DFT results

1. MoTe4W (Pmma, orthorhombic): vdW-DF2 unit cell volume (12 atoms) 363.8 Å³, volume per atom 30.32 Å³
2. Ti2MnIr2NiAl2 (P-4m2): DFT-PBEsol unit cell volume 105.6 Å³, number of atoms in the cell 8
3. La6PuO12 (R-3): DFT (r2SCAN) unit cell volume (hexagonal axes) 945.1 Å³, number of atoms in the cell 57
4. rock-salt hafnium nitride (Fm-3m, cubic): WC unit cell volume 91.42 Å³, number of atoms in the cell 8
5. As3Sc4Te (Cmmm, orthorhombic): DFT-PBEsol unit cell volume (Z = 2) 334.2 Å³
6. GaInSSe (P6_3mc, hexagonal): MACE-MPA-0+D3(BJ) (machine-learned potential) unit cell volume (8 atoms) 208.6 Å³
7. antimony telluride (Pnma, orthorhombic): PET-OMAD-S+D3(BJ) (machine-learned potential) unit cell volume 586.9 Å³, number of atoms in the cell 20
8. Br5ClRb6 (C2/m, monoclinic): DFT-PBEsol unit cell volume 795.3 Å³, number of formula units Z 2
9. Ga3AlN4 (R-3m): PET-MAD-S 1.6 (machine-learned potential) unit cell volume (hexagonal axes) 217.9 Å³, number of formula units Z 3
10. Al2AsSb (P-4m2): DFT (LDA) unit cell volume 201.9 Å³, number of formula units Z 2, volume per atom 25.24 Å³
11. Sn2CGe (P3m1): vdW-DF unit cell volume 293.8 Å³, number of formula units Z 3
12. spinel zinc ferrite: r²SCAN+U unit cell volume 603.1 Å³, number of formula units Z 8, volume per atom 10.77 Å³